Calculated properties

Formula	Space group	Method	Remark	Result
CdMgO$_{8}$Zn$_{6}$	No. 8	MACE-MPA-0 (machine-learned potential)	-	unit cell volume 412.1 Å³; number of formula units Z 2
GaIr$_{2}$Zn	No. 123	HSE06 hybrid DFT	-	unit cell volume 54.54 Å³; number of atoms in the cell 4
AlHf$_{5}$Rh$_{4}$	No. 123	DFT (PBEsol)	-	volume of the conventional unit cell (Z = 1) 171.1 Å³
AuRbS	No. 63	MACE-MPA-0 (machine-learned potential)	doubtful: it relaxed to a cell whose proportions differ from the given one's by over 8%	unit cell volume 390.2 Å³; number of formula units Z 4
NSSn$_{2}$Sr$_{6}$	No. 225	r²SCAN+rVV10	-	volume of the unit cell (40 atoms) 1261 Å³
Cd$_{4}$La$_{23}$Pt$_{7}$	No. 186	r2SCAN meta-GGA	-	unit cell volume (Z = 2) 2119 Å³
In$_{2}$Pd$_{3}$Sb	No. 63	DFT (PBEsol)	-	unit-cell volume (Z = 4) 475.4 Å³
NiTe$_{2}$Zr$_{6}$	No. 189	MACE-MPA-0 (machine-learned potential)	-	unit cell volume 189.3 Å³; number of formula units Z 1